Computed values

TaPd5As in P4/mmm was studied in r²SCAN, where its bulk modulus equals 175 GPa.
Within r²SCAN, TiNb4Ir5 in P4/mmm is found to have a bulk modulus of 269 GPa.
V3S2 in I4/mmm was studied in r²SCAN+rVV10, where its bulk modulus equals 63 GPa.
Within r²SCAN, YNiPd in Imma is found to have a bulk modulus of 130 GPa.
Within r²SCAN+rVV10, BaCaTe2 in R-3m is found to have a bulk modulus of 37 GPa.
Within r²SCAN, sulfoapatite Ba10(PO4)6S is found to have a bulk modulus of 66 GPa.
RhPt2 in P-3m1 was studied in r²SCAN, where its bulk modulus equals 246 GPa.
Within r²SCAN, Ba2Pd3Au in R-3m is found to have a bulk modulus of 78 GPa.